DFT results

r2SCAN predicts that monoclinic FeCrSc [C2/m, #12] has a magnetisation of 0.40 T and a spin polarisation at Fermi level of -39 %.
r2SCAN+rVV10 gives monoclinic CrCuP2S6 [P2_1/c, #14] a magnetic moment of 0.00 μB per atom.
r2SCAN predicts that monoclinic Y6GeAs2Se3 [C2/m, #12] has a formation energy of -1.88 eV per atom.
r2SCAN gives gamma-Ge3N4 [Fd-3m] an electronic permittivity by r2SCAN of 6.31.
LDA predicts that monoclinic HfBaSb2O8 [C2/m, #12] (-0.75% biaxial strain in the (001) plane) has a calculated band gap of 2.58 eV.
HSE06 gives the (Y(Sn) + H(i)) complex in tetragonal SnO a net spin moment (charge 0) of 0 μB.
r2SCAN gives cubic Pd7Co [Fm-3m, #225] a shear modulus of 65.1 GPa, a Young's modulus of 175 GPa, a Poisson ratio of 0.34, a density of 11.4 g/cm³, a hydrostatic bulk modulus of 182 GPa and a universal anisotropy index of 0.75.
r2SCAN+rVV10 gives tetragonal dizirconium silicide (001) on a tetragonal neodymium oxybromide (001) substrate (remark: this method failed a lab check: work of separation) a work of separation of 0.84 J/m².
r2SCAN gives rhombohedral Sn3Hf6C4 [R3m, #160] a formation energy of -0.81 eV per atom.
r2SCAN with spin–orbit coupling predicts that orthorhombic AlK2RbSb2 [Ibam, #72] has a valence spin splitting of 0.00 meV, a valence spin splitting coefficient α of 0.00 eV Å, a conduction spin splitting of 0.00 meV and a conduction spin splitting coefficient α of 0.00 eV Å.
r2SCAN with spin–orbit coupling gives hole carriers in orthorhombic TaCuRb2S4 [Fddd, #70] a highest power factor over relaxation time (300 K) of 16 ×10¹⁰ W/(m K² s), a highest power factor over relaxation time (600 K) of 26 ×10¹⁰ W/(m K² s) and a highest power factor over relaxation time (900 K) of 29 ×10¹⁰ W/(m K² s).
r2SCAN gives orthorhombic MgLi2GeS4 [Pmn2_1, #31] a field gradient Vzz (Li) of -0.042 ×10²¹ V/m², a field gradient's asymmetry (Li) of 0.76, a quadrupole coupling size (Li) of 0.041 MHz, a highest NQR line (Li) of 0.022 MHz, a field gradient Vzz (Mg) of 0.41 ×10²¹ V/m² and a field gradient's asymmetry (Mg) of 0.00.
r2SCAN predicts that orthorhombic Al5Pd2La [Immm, #71] has a plasma frequency of 5.04 eV, a rms Fermi velocity of 7.83 ×10⁵ m/s, a resistivity times mean free path of 15.9 ×10⁻¹⁶ Ω m², a lowest plasma frequency of 4.44 eV, a highest plasma frequency of 5.32 eV and a resistivity times mean free path along best axis of 14.1 ×10⁻¹⁶ Ω m².
HSE06 with spin–orbit coupling predicts that tetragonal ordered ZnSn0.5Ge0.5P2 [I-4, #82] has a undoped Seebeck coefficient with scattering by density of states (900 K) of -220 μV/K.
r2SCAN with HSE06 band edges predicts that the point defect Ta(Mo) in triclinic Mo10Ag6O33 [P-1, #2] (site 2i at 0.18 -0.0 0.68, in equilibrium with the phases into which the crystal would decompose) (remark: further charges may be stable) has a formation energy with Fermi level in mid gap of 1.24 eV.
r2SCAN predicts that cubic GaCoFeSi [F-43m, #216] has a formation energy of -0.17 eV per atom.